Computed values

Crystal	Space group	Method	Density ρ [g cm⁻³]	Formation energy ΔE_cp relative to the most competing phases [meV atom⁻¹]	Crystal binding energy relative to isolated atoms [eV/atom]
CaYAlO4	C2/m	r2SCAN meta-GGA	4.65	7	6.53